First-principles data

- Ti-Pt-Ga compound Ti4PtGa (I422): DFT (r2SCAN) cell volume 199.9 Å³, number of atoms in the cell 12